Simulation summary

PbAs2Se4 (space group R-3m) by r²SCAN+rVV10 -> volume of the conventional unit cell (hexagonal axes) 514.7 Å³, number of atoms in the cell 21
CaNPt (space group P4/mmm) by r²SCAN -> volume of the conventional unit cell (Z = 1) 49.64 Å³, volume per atom 16.55 Å³